We ran r2SCAN+rVV10 on tetragonal NaZn2GaSe4 (space group I-42m, no. 121) and found that its total magnetization is 0.00 μB per formula unit.

When monoclinic WNi4Rh (space group C2/m, no. 12) is calculated with DFT-r2SCAN, the magnetic moment is 1.55 μB per formula unit.

We ran revPBE on RhCo2Ag (space group P3m1) (remark: another spin order may be lower) and found that its total magnetic moment is 3.93 μB per formula unit.

When orthorhombic NbVO4 (space group Cmmm, no. 65) is calculated with BLYP (remark: other calculations of this phase find no net moment), the total magnetic moment is 1.90 μB/formula unit.

We ran DFT-r2SCAN on BeGaReO6 (space group P21) and found that its net moment is 0.00 μB/formula unit.

When TaMoCo (space group I4mm) is calculated with PBEsol+SOC (remark: another spin order may be lower), the magnetic moment is 1.33 μB/formula unit.

When monoclinic Pb2O(SeO3) (space group C2/m, no. 12) is calculated with r2SCAN+rVV10, the net magnetic moment is 0.00 μB/formula unit.

When Co2CrS4 (space group P-42m) is calculated with vdW-DF-C09, the total spin moment per formula unit is 0.00 μB.

When monoclinic Ag5In2F12 (space group C2/m, no. 12) is calculated with DFT-r2SCAN, the net moment per formula unit is 0.00 μB.

When D019 NbCo3 is calculated with DFT-r2SCAN, the net moment per formula unit is 0.00 μB.

We ran r2SCAN+U+rVV10 on triclinic CuCoO(AsO4) (space group P-1, no. 2) and found that its magnetic moment per formula unit is 0.00 μB.

When rhombohedral Ca4CeNp3N8 (space group R-3m, no. 166) is calculated with DFT-r2SCAN, the total magnetic moment is 9.00 μB per formula unit.

We ran DFT-r2SCAN on monoclinic Ho3PdGe3 (space group C2/m, no. 12) (remark: 4f moments left out) and found that its total spin moment is 0.00 μB per formula unit.

We ran DFT-PBEsol on CaMn2O5 (space group Pmmn) and found that its total spin moment is 0.00 μB/formula unit.

When FeWO4Cl (space group P4/nmm) is calculated with DFT-r2SCAN, the total spin moment per formula unit is 0.00 μB.

We ran r2SCAN+D4 on monoclinic Ge3Sb2Se6 (space group C2/m, no. 12) and found that its net moment per formula unit is 0.00 μB.

When cubic CuS (space group F-43m, no. 216) is calculated with r2SCAN+rVV10, the net moment is 0.00 μB/formula unit.

When MgCo2F6 (space group R3) is calculated with r2SCAN+U, the magnetic moment is 0.00 μB/formula unit.

We ran r2SCAN+rVV10 on rhombohedral MnFeC2O6 (space group R-3, no. 148) (remark: another spin order may be lower) and found that its net magnetic moment is 1.0 μB/formula unit.

When trigonal TiMoReS6 (space group P3m1, no. 156) is calculated with HISS, the magnetic moment is 0.50 μB per formula unit.

We ran DFT-r2SCAN on La4AsP2 (space group I-42d) and found that its total magnetic moment per formula unit is 0.00 μB.

We ran r2SCAN+rVV10 on rhombohedral ZnAlSbSe (space group R3m, no. 160) and found that its net moment is 0.00 μB/formula unit.

When rhombohedral BaCu4As2 (space group R-3m, no. 166) is calculated with DFT-r2SCAN, the magnetic moment is 0.00 μB/formula unit.

When cubic Ni4N (space group Pm-3m, no. 221) is calculated with DFT-r2SCAN (remark: the magnetic order is undecided), the total magnetic moment is 0.84 μB/formula unit.